r2SCAN predicts that NpO6PtRb2 in I4/mmm has a net magnetic moment μ of 0.10 μB per atom.

PBEsol predicts that FeCo9Pt2 in P3m1 (+3% biaxial strain in the (11-20) plane) has a net magnetic moment μ of 1.55 μB per atom.

r2SCAN predicts that AgPS4Zn in Pna2_1 has a net magnetic moment μ of 0.00 μB per atom.

HSE06 gives Al2CS in P-3m1 a net magnetic moment μ of 0.00 μB per atom.

r2SCAN gives Fe5Pt4 in I4/mmm a net magnetic moment μ of 1.88 μB per atom.

r²SCAN+rVV10 gives Ga3LaRu in Pm-3m a net magnetic moment μ of 0.02 μB per atom.

r2SCAN gives N2SrTi in P4/nmm a net magnetic moment μ of 0.00 μB per atom.

PBEsol+SOC predicts that L12 Mn3Ge in Pm-3m (+2% biaxial strain in the (001) plane, other dimensions held) has a net magnetic moment μ of 1.86 μB per atom. As measured, unstrained Mn3Ge (D0_22, I4/mmm) has a saturation moment per atom of 0.23 μB (298 K, composition Mn3.4Ge).

r2SCAN gives barium manganese tantalate in P-3m1 a net magnetic moment μ of 0.00 μB per atom.

r²SCAN+rVV10 gives C32H24Cl2Cu2N4O6 in P-1 a net magnetic moment μ of 0.01 μB per atom.

r2SCAN predicts that Ti2ZnZr in P4/mmm has a net magnetic moment μ of 0.00 μB per atom.

r2SCAN gives Sc6SnZn5 in Cmmm a net magnetic moment μ of 0.00 μB per atom.

r2SCAN predicts that As3CsO8 in C2/c has a net magnetic moment μ of 0.00 μB per atom.

HSE06 predicts that Cr3MgS8V in R3m has a net magnetic moment μ of 0.69 μB per atom.

r2SCAN predicts that perovskite sodium metaantimonate in Pnma has a net magnetic moment μ of 0.00 μB per atom.

r2SCAN gives O4PuYb in R-3m a net magnetic moment μ of 0.33 μB per atom.

r2SCAN predicts that CoScTi in P-62m has a net magnetic moment μ of 0.00 μB per atom.

r2SCAN gives As14Bi10O35 in P1 a net magnetic moment μ of 0.00 μB per atom.

r²SCAN+U gives CaFe2(HPO4)(PO4)2 in P21/c a net magnetic moment μ of 0.00 μB per atom.

r2SCAN predicts that CCoY in P4_2/mmc has a net magnetic moment μ of 0.35 μB per atom.

r²SCAN+D4 predicts that Bi2OSe2 in P4/nmm has a net magnetic moment μ of 0.00 μB per atom.

r²SCAN+rVV10 predicts that CsNa2Pu2Br7 in I4/mmm has a net magnetic moment μ of 1.00 μB per atom.

rev-vdW-DF2 predicts that F64Sb16TeZn7 in C2/m has a net magnetic moment μ of 0.00 μB per atom.

r²SCAN+rVV10 predicts that CoSbS in Pbca has a net magnetic moment μ of 0.00 μB per atom.